First-principles data

According to r2SCAN+rVV10, PbPoTe in Fmmm has a crystallographic density D$_{x}$ of 8.78 g/cc, an energy above the lowest-energy combination of other phases of 119 meV/atom, a crystal binding energy relative to isolated atoms of 2.90 eV atom⁻¹ and a density of states at the Fermi level of 0.10 per eV per atom.

At the DFT-LDA level, In$_{2}$Ag$_{2}$Y in I4/mmm shows a volume per atom of 22 Å3/atom.

According to r2SCAN+rVV10, C$_{17}$H$_{17}$ClO$_{4}$ in P$\bar{1}$ has a formation energy relative to the convex hull of 198 meV/atom, a crystal binding energy relative to isolated atoms of 4.95 eV atom⁻¹ and a crystallographic density D$_{x}$ of 1.48 g/cc.

At the r2SCAN+D3(BJ) level, TiCd$_{6}$O$_{8}$ in Fm$\bar{3}$m (remark: without LO-TO splitting) shows a highest optical phonon frequency at Γ of 584 1/cm.